Q: What does r²SCAN+U give for monoclinic Rb4Fe2O5 (C2/c, #15)?
A: The main component Vzz of the EFG tensor at Fe is -7.01 ×10²¹ V/m² and the electric field gradient asymmetry η at the iron nucleus is 0.99.

Task: estimate the r²SCAN+rVV10 result for triclinic C12H16ClN3O2S (P-1, #2).
Answer: energy above hull (E_hull) 173 meV/atom, cohesive energy Ec 4.66 eV per atom and calculated density 1.53 g/cm3

Task: estimate the r2SCAN result for Al5BNP3As2 (Pm) (+2% biaxial strain in the (100) plane).
Answer: mean atomic volume 18.2 Å3/atom

Task: estimate the r²SCAN+rVV10 result for monoclinic NbS4 (C2/c, #15) (at a temperature of 600 K).
Answer: lattice thermal conductivity 2.8 W/(m·K), isotope-pure lattice thermal conductivity (LTC) 2.8 W/(m·K), κ_lat (grain size 100 nm) 2.3 W/(m·K), lattice heat diffusivity 1.6 mm²/s, isochoric volumetric heat capacity 1.77 MJ/(m³ K) and heat-capacity-weighted anharmonic phonon linewidth as a percentage of frequency 2.6